In2 Mg3 S6 (R3) by r2SCAN+rVV10 => unit cell volume (hexagonal axes) 803.6 Å³, number of formula units Z 3
Cs1 Mg1 Sb3 Zn3 (Pmm2) by HSE => unit cell volume (Z = 1) 234.7 Å³
MgHg5S2Te4 (P3m1) by vdW-DF2 => unit-cell volume (12 atoms) 434.7 Å³
Na2ThGeSe4 (P2/m) by r2SCAN+rVV10 => unit cell volume 205.8 Å³, number of formula units Z 1, volume per atom 25.73 Å³